First-principles data

Compound	Space group	Method	Result
Al2BiSb	I-42d	r²SCAN and r²SCAN+rVV10	highest linear electro-optical (Pockels) coefficient 2.36 pm/V; maximum electro-optic figure of merit n³r 98.1 pm/V; largest n³r divided by the dielectric constant along the field 7.33 pm/V
hexagonal lithium cadmium borate	-	DFT-r2SCAN	highest linear electro-optical (Pockels) coefficient 1.40 pm/V; maximum electro-optic figure of merit n³r 8.10 pm/V; largest n³r divided by the dielectric constant along the field 1.12 pm/V
Au3NbTe2Se2	Cmm2	r²SCAN and r²SCAN+rVV10	highest linear electro-optical (Pockels) coefficient 2.46 pm/V; maximum electro-optic figure of merit n³r 67.2 pm/V; largest n³r divided by the dielectric constant along the field 6.73 pm/V
Mg2CdZn2Te5	I-4m2	r²SCAN and r²SCAN+rVV10	highest linear electro-optical (Pockels) coefficient 3.65 pm/V; maximum electro-optic figure of merit n³r 60.1 pm/V; largest n³r divided by the dielectric constant along the field 6.64 pm/V
MgCd3Te4	I-42m	r²SCAN and r²SCAN+rVV10	highest linear electro-optical (Pockels) coefficient 5.32 pm/V; maximum electro-optic figure of merit n³r 91.6 pm/V; largest n³r divided by the dielectric constant along the field 9.68 pm/V
Cd2P3I	C2/c	DFT-r2SCAN	highest linear electro-optical (Pockels) coefficient 0.00 pm/V; maximum electro-optic figure of merit n³r 0.00 pm/V; largest n³r divided by the dielectric constant along the field 0.00 pm/V
Ba2Cu2O5	Pna21	DFT-r2SCAN	highest linear electro-optical (Pockels) coefficient 5.98 pm/V; maximum electro-optic figure of merit n³r 70.6 pm/V; largest n³r divided by the dielectric constant along the field 6.68 pm/V
Mo2Te3Se	P3m1	r²SCAN and r²SCAN+rVV10	highest linear electro-optical (Pockels) coefficient 2.72 pm/V; maximum electro-optic figure of merit n³r 65.3 pm/V; largest n³r divided by the dielectric constant along the field 7.69 pm/V
BeGeN2	Pna21	DFT-r2SCAN	highest linear electro-optical (Pockels) coefficient 0.63 pm/V; maximum electro-optic figure of merit n³r 7.11 pm/V; largest n³r divided by the dielectric constant along the field 0.73 pm/V
calcium dioxide	Pna2_1	DFT-r2SCAN	highest linear electro-optical (Pockels) coefficient 2.74 pm/V; maximum electro-optic figure of merit n³r 17.0 pm/V; largest n³r divided by the dielectric constant along the field 1.81 pm/V
Zn8TeSe7	F-43m	DFT-r2SCAN	highest linear electro-optical (Pockels) coefficient 2.98 pm/V; maximum electro-optic figure of merit n³r 50.8 pm/V; largest n³r divided by the dielectric constant along the field 5.22 pm/V; n 2.574
Zn2WMoN4	P-6m2	DFT-r2SCAN	highest linear electro-optical (Pockels) coefficient 0.11 pm/V; maximum electro-optic figure of merit n³r 6.10 pm/V; largest n³r divided by the dielectric constant along the field 0.17 pm/V